First-principles data

r2SCAN+D4 run on Hg₂SeBr₂ (space group I4̄m2) finished: volume = 32.0 Å³/atom
PBEsol run on Ag-Zn compound AgZn (space group Fd3̄m) finished: frequency of the lowest Γ-point optical mode (negative values denote imaginary frequencies) = 116.3 1/cm